When Mg2TeSe in I-42d is calculated with DFT-r2SCAN, the powder SHG coefficient is 5.23 pm/V, the largest nonlinear optical coefficient d with fundamental and second harmonic polarised in the same direction is 7.14 pm/V and the Miller's ratio is 0.106 pm/V.

We ran DFT-r2SCAN on BaCaP$_2$Zn in #36 and found that its powder SHG coefficient is 12.8 pm/V, its largest nonlinear optical coefficient d with fundamental and second harmonic polarised in the same direction is 27.2 pm/V and its Miller's ratio is 0.027 pm/V.

When ReO3-type AlF$_3$ is calculated with DFT-r2SCAN, the powder SHG coefficient is 0.00 pm/V and the largest nonlinear optical coefficient d with fundamental and second harmonic polarised in the same direction is 0.00 pm/V.

When F$_2$Hg$_3$S$_2$ in #199 is calculated with DFT-r2SCAN, the powder SHG coefficient is 0.53 pm/V, the largest nonlinear optical coefficient d with fundamental and second harmonic polarised in the same direction is 0.72 pm/V, the refractive index n is 2.292 and the Miller's ratio is 0.007 pm/V.

When La3Bi5O12 in I-43m is calculated with DFT-r2SCAN, the powder SHG coefficient is 3.40 pm/V, the largest nonlinear optical coefficient d with fundamental and second harmonic polarised in the same direction is 4.64 pm/V, the refractive index n is 2.168 and the Miller's ratio is 0.067 pm/V.

When FO$_2$V in #9 is calculated with DFT-r2SCAN, the powder SHG coefficient is 26.7 pm/V, the largest nonlinear optical coefficient d with fundamental and second harmonic polarised in the same direction is 51.8 pm/V and the Miller's ratio is 0.459 pm/V.

When BeSb$_2$Si in #122 is calculated with DFT-r2SCAN, the powder SHG coefficient is 42.3 pm/V, the largest nonlinear optical coefficient d with fundamental and second harmonic polarised in the same direction is 57.8 pm/V and the Miller's ratio is 0.031 pm/V.

When B$_3$Cd$_5$FO$_9$ in #8 is calculated with DFT-r2SCAN, the powder SHG coefficient is 1.99 pm/V, the largest nonlinear optical coefficient d with fundamental and second harmonic polarised in the same direction is 3.15 pm/V and the Miller's ratio is 0.140 pm/V.

We ran DFT-r2SCAN on Ge$_2$SiSn in #122 and found that its powder SHG coefficient is 32.1 pm/V, its largest nonlinear optical coefficient d with fundamental and second harmonic polarised in the same direction is 43.9 pm/V and its Miller's ratio is 0.009 pm/V.

We ran DFT-r2SCAN on HP-Bi$_2$O$_3$ and found that its powder SHG coefficient is 9.24 pm/V, its largest nonlinear optical coefficient d with fundamental and second harmonic polarised in the same direction is 20.9 pm/V and its Miller's ratio is 0.059 pm/V.

When Cl$_2$O$_2$W in #26 is calculated with DFT-r2SCAN, the powder SHG coefficient is 6.27 pm/V, the largest nonlinear optical coefficient d with fundamental and second harmonic polarised in the same direction is 13.8 pm/V and the Miller's ratio is 0.399 pm/V.

We ran DFT-r2SCAN on AgGaSe$_4$Si in #82 and found that its powder SHG coefficient is 29.7 pm/V, its largest nonlinear optical coefficient d with fundamental and second harmonic polarised in the same direction is 40.5 pm/V and its Miller's ratio is 0.140 pm/V.